{"compound": "LiNa2Rh3S6", "space_group": "R-3", "method": "PET-OMat-S (machine-learned potential)", "unit cell volume (hexagonal axes) [Å³]": 632.2, "number of atoms in the cell": 36, "volume per atom [Å³]": 17.56}
{"compound": "Ta4NbC5", "space_group": "C2/m", "method": "DFT (PBEsol)", "unit cell volume [Å³]": 219.5, "number of atoms in the cell": 20, "volume per atom [Å³]": 10.97}
{"compound": "AgAsGa2S2", "space_group": "I-4m2", "method": "hybrid DFT (HSE06)", "conventional cell volume (12 atoms) [Å³]": 267.4}
{"compound": "Er2Co2Sn", "space_group": "Cmmm", "method": "DFT (r2SCAN)", "conventional cell volume (Z = 2) [Å³]": 201.3}
{"compound": "Cu2HO3SSeY2", "space_group": "R-3m", "method": "r2SCAN+D4", "unit cell volume (hexagonal axes) [Å³]": 880.2, "number of atoms in the cell": 60}
{"compound": "Cu9Li2Ni", "space_group": "P-3m1", "method": "WC", "volume of the conventional unit cell [Å³]": 134.3, "number of formula units Z": 1}
{"compound": "Pb2SSe", "space_group": "R-3m", "method": "DFT (PBEsol)", "unit cell volume (hexagonal axes) [Å³]": 323.0, "number of formula units Z": 3}
{"compound": "B9C3N8", "space_group": "C2/m", "method": "DFT (r2SCAN)", "volume of the unit cell [Å³]": 1517, "number of formula units Z": 8}